DFT (PBEsol) gives HfFeIr₂Co₂Al₂ (P4̄m2) (remark: another spin order may be lower) a total spin moment of 5.56 μB/formula unit.
DFT (r2SCAN) predicts that K₂InAlTe₄ (potassium indium aluminum telluride) (I4̄) has a magnetic moment per formula unit of 0.00 μB.
r2SCAN+rVV10 predicts that Ba3MgCdAs2Se2 (R3m) has a net magnetic moment of 0.00 μB per formula unit.
r2SCAN+rVV10 predicts that Cu₃NbTe₄ (copper niobium telluride) (P3m1) has a M_tot per f.u. of 0.00 μ_B.
BLYP predicts that NiFe (P4/mmm) has a total spin moment per formula unit of 2.98 μB.
WC gives intermetallic RhPdAg₄ (Pmmm) a M_tot per f.u. of 0.46 μ_B.
r2SCAN+U+rVV10 gives Fe₂TiCl₈ (iron titanium chloride) (C2/m) a magnetic moment per formula unit of 0.00 μB.
DFT (r2SCAN) gives V-phase Sc₂AlSi₂ a magnetic moment of 0.00 μB per formula unit.